First-principles data

Task: estimate the HSE06 result for Mn2Ru5RhGa4 [Cm] (+2% equibiaxial strain in (010)) (remark: not the ground state).
Answer: magnetization M 0.50 μB/atom

Q: What does r2SCAN+rVV10 give for AgAlP2S6 [C2]?
A: The mass-specific isochoric heat capacity at 298 K is 0.544 J/(g K).

Task: estimate the r2SCAN+U result for Ni2Fe3Ti(PO4)6 [R3].
Answer: free-carrier plasma frequency 0.73 eV, v_F,rms 0.94 ×10⁵ m/s, ρλ 92.5 ×10⁻¹⁶ Ω m², ħω_p,min 0.52 eV, largest principal plasma frequency 0.81 eV and ρ_0λ along the best axis 76.6 ×10⁻¹⁶ Ω m²

Task: estimate the r2SCAN+rVV10 result for cubic NdSe(100) on InSe(0001) (P-6m2) (remark: this method failed a lab check: work of separation).
Answer: interfacial work of separation 0.91 J/m^2